compound  space group  system  method  remark  result
La2CoRhO6  #14  -  HSE06 hybrid DFT  -  calculated least direct gap 1.29 eV
Ca3CoNb2O9(001) surface  #14  -  r2SCAN meta-GGA  -  surface ionization energy 4.01 eV
Ba2Pd3Zn  #25  -  r2SCAN meta-GGA  -  elastic constant (C44) 16.4 GPa; elastic constant (C55) 18.9 GPa; elastic constant (C66) 20.2 GPa
Na2LiCuF6  #14  -  r2SCAN meta-GGA  -  calculated least direct gap 2.17 eV
cubic CsCl(110) on a rhombohedral InGaZnO4(11-20) substrate  -  -  r2SCAN+rVV10 with HSE06 band edges  -  valence offset (film less substrate) -0.804 eV; conduction offset (film less substrate) 2.80 eV
AsS  #60  point defect Cl_S, defect on 8d at 0.13, 0.12, 0.45, under the growth conditions where it forms most easily  r2SCAN+rVV10 with HSE06 band edges  further charges may be stable  formation energy with Fermi level at valence band top (charge +1) 0.07 eV; formation energy with Fermi level at valence band top (charge 0) 1.00 eV; formation energy with Fermi level at valence band top (charge -1) 1.87 eV
orthorhombic LaLuO3  -  -  HSEsol  -  lowest optical phonon at the zone centre (negative if imaginary) 74.43 cm⁻¹
Bi2Se3  #12  n-type carriers  HSE06 + spin-orbit coupling  -  highest power factor over relaxation time (300 K) 3.8 ×10¹⁰ W/(m K² s); highest power factor over relaxation time (600 K) 11 ×10¹⁰ W/(m K² s); highest power factor over relaxation time (900 K) 18 ×10¹⁰ W/(m K² s)
SbSeI  Pnma  at 300 K  r2SCAN+rVV10  -  lattice thermal conductivity 1.3 W/(m K); isotopically pure lattice thermal conductivity 1.3 W/(m K); lattice thermal conductivity in 100 nm grains 1.1 W/(m K); lattice thermal diffusivity 1.0 mm²/s; isochoric heat capacity 1.26 MJ/(m³ K); heat capacity weighted anharmonic linewidth percent of frequency 2.9
CoRuPd2Si2  #115  -  BEEF-vdW  -  density of states within about 0.4 eV of the Fermi level 0.776 states/eV per atom; spin polarisation near the Fermi level -45.02 %; largest spin moment on one atom 1.217 μB
Li3Zn2SbO6  #12  -  r2SCAN meta-GGA  -  density 5.32 g/cm³; energy above competing phases 13 meV/atom; cohesive energy 4.15 eV/atom
GeSi2O6  #15  -  r2SCAN meta-GGA  -  mean electron effective mass 0.56 m_e